Computed values

Within r2SCAN meta-GGA, Mo3PdN (Cmmm, no. 65) is found to have a volume of the unit cell of 268.6 Å³, a number of formula units Z of 4 and a volume per atom of 13.43 Å³.
RbH2OF (Pnma, no. 62) was studied in PET-OMat-S (machine-learned potential), where its unit cell volume (20 atoms) equals 293.5 Å³.
LaNb3O9 (P-3c1, no. 165) was studied in r2SCAN meta-GGA, where its cell volume V (Z = 2) equals 361.4 Å³.
Cu3AuSn6 (R-3m, no. 166) was studied in PET-OMat-S (machine-learned potential), where its volume of the conventional unit cell (hexagonal axes, 30 atoms) equals 667.3 Å³.
Within DFT (PBE), LaTiO3 (P3m1, no. 156) is found to have a cell volume (Z = 1) of 67.68 Å³.
Within r2SCAN meta-GGA, YNi4Be4 (I4/mmm, no. 139) is found to have a unit cell volume of 202.3 Å³, a number of formula units Z of 2 and a volume per atom of 11.24 Å³.
Ir2PtZn6 (P6/mmm, no. 191) was studied in r2SCAN meta-GGA, where its cell volume (9 atoms) equals 123.1 Å³.
KNa2HgF6 (R3, no. 146) was studied in r2SCAN meta-GGA, where its unit-cell volume (hexagonal axes) equals 471.6 Å³ and its number of atoms in the cell equals 30.
Within SG4, Sc2AuIn8 (P4/mmm) is found to have a unit cell volume of 248.0 Å³ and a number of formula units Z of 1.
Within DFT (PBEsol), PtAg (Pmmn, no. 59) is found to have a volume of the unit cell of 63.09 Å³, a number of formula units Z of 2 and a volume per atom of 15.77 Å³.
Rb2AgInBr3Cl3 (Fmm2) was studied in revPBE+D3(BJ), where its cell volume equals 1235 Å³ and its number of atoms in the cell equals 40.
ScInO3 (R-3, no. 148) was studied in MACE-MPA-0+D3(BJ) (machine-learned potential), where its unit-cell volume (hexagonal axes) equals 396.5 Å³, its number of formula units Z equals 6 and its volume per atom equals 13.22 Å³.
Within PBE+D3(BJ), Cd2SeTe (R3m, no. 160) is found to have a cell volume V (hexagonal axes) of 383.8 Å³ and a number of formula units Z of 3.
Within PBE+U, MoCrO3F2 (P21/m, no. 11) is found to have a cell volume of 194.2 Å³ and a number of formula units Z of 2.
Within DFT (PBEsol), Ag3SiTe4 (Pmn21, no. 31) is found to have a volume of the conventional unit cell (Z = 2) of 469.1 Å³.
Within r2SCAN meta-GGA, HfNbPt2Ge2 (Pmn21, no. 31) is found to have a cell volume of 196.1 Å³ and a number of formula units Z of 2.
Within MACE-MPA-0 (machine-learned potential), Pu2Pt (Pnma, no. 62) is found to have a unit cell volume (Z = 4) of 296.2 Å³.
Within r2SCAN meta-GGA, GaZrSbO6 (P42nm) is found to have a unit cell volume (18 atoms) of 206.8 Å³.
Within WC, GeSiO4 (Cmmm, no. 65) is found to have a unit-cell volume of 104.4 Å³ and a number of formula units Z of 2.
Within PBE+D3(BJ), AsSb3Se6 (Cm, no. 8) is found to have a unit cell volume of 503.3 Å³, a number of formula units Z of 2 and a volume per atom of 25.16 Å³.
alpha-CsPbI3 (Pm-3m) was studied in DFT (PBE), where its conventional cell volume (Z = 1) equals 262.7 Å³.
ZnMg3S3Se (R3m, no. 160) was studied in DFT-LDA, where its unit cell volume (hexagonal axes) equals 535.5 Å³ and its number of formula units Z equals 3.
BaRhO3 (P63/mmc) was studied in LDA+SOC, where its volume of the unit cell equals 134.7 Å³ and its number of formula units Z equals 2.
Within DFT (PBEsol), Mg4HfZrTi2O12 (R3, no. 146) is found to have a unit cell volume (hexagonal axes) of 644.2 Å³ and a number of formula units Z of 3.
Within SevenNet-0+D3(BJ) (machine-learned potential), SrMgPO4F (C2/c, no. 15) is found to have a volume of the unit cell (Z = 4) of 394.3 Å³.
Within PET-OMAD-S (machine-learned potential), D022-TiGa3 (I4/mmm, no. 139) is found to have a cell volume of 121.7 Å³, a number of atoms in the cell of 8 and a volume per atom of 15.22 Å³.
Within DFT (PBEsol), HfTa3Ge2 (Fmm2) is found to have a unit cell volume of 407.2 Å³ and a number of formula units Z of 4.
ZrSn3S8 (R-3m, no. 166) was studied in PET-OMat-S (machine-learned potential), where its cell volume V (hexagonal axes) equals 876.5 Å³ and its number of formula units Z equals 3.
MgCdTe2 (P-4m2, no. 115) was studied in PET-MAD-S 1.6+D3(BJ) (machine-learned potential), where its unit-cell volume equals 135.0 Å³, its number of formula units Z equals 1 and its volume per atom equals 33.74 Å³.
HfBe2C2 (P-3m1, no. 164) was studied in r2SCAN meta-GGA, where its unit cell volume equals 45.90 Å³ and its number of atoms in the cell equals 5.
LiAuSe (Cmcm, no. 63) was studied in r2SCAN+rVV10, where its unit cell volume (Z = 4) equals 260.8 Å³ and its volume per atom equals 21.73 Å³.
Within r2SCAN meta-GGA, Co3Si (P63/mmc, no. 194) is found to have a unit-cell volume (Z = 2) of 84.56 Å³.